compound	space group	method	remark	result
RuPt5Pd4	P4/mmm	PET-OMAD-S (machine-learned potential)	-	unit cell volume (10 atoms) 145.9 Å³
Fe5GaGe2	#139	DFT-r2SCAN	-	unit cell volume (Z = 2) 205.8 Å³; volume per atom 12.86 Å³
YBrCl2	#1	rVV10	doubtful: it relaxed to a cell whose proportions differ from the given one's by over 8%	unit cell volume 252.6 Å³; number of atoms in the cell 8; volume per atom 31.58 Å³
SmVO3	Pnma	r2SCAN+U	-	unit-cell volume 232.6 Å³; number of formula units Z 4